Calculated properties

Calculations on Be on B's site in Sr6CaHf(BO3)6 (R-3) with r2SCAN with HSE06 band edges yield a no-phonon line energy for electron trapping by the defect in charge state 0 of 5.03 eV, a relaxation energy E_rel (electron capture, initial charge 0) of 1.48 eV, a mean phonon energy of the q → q − 1 electron-capture transition with q = 0 of 66 meV, a lower-bound estimate of the Huang–Rhys parameter S for electron trapping in charge state 0 of 22.5, a classical energy barrier to non-radiative electron capture by the defect in charge state 0 of 2.12 eV and a luminescence band maximum for radiative capture of an electron by the defect with charge 0 of 3.55 eV.

Calculations on the point defect W_i in trigonal YOF with DFT-HSE06 (remark: further charges may be stable) yield a no-phonon line energy for electron trapping by the defect in charge state +3 of 4.07 eV, a relaxation energy E_rel (electron capture, initial charge +3) of 0.91 eV, a mean phonon energy of the q → q − 1 electron-capture transition with q = +3 of 60 meV, a lower-bound estimate of the Huang–Rhys parameter S for electron trapping in charge state +3 of 15.3, a classical energy barrier to non-radiative electron capture by the defect in charge state +3 of 2.74 eV and a luminescence band maximum for radiative capture of an electron by the defect with charge +3 of 3.16 eV.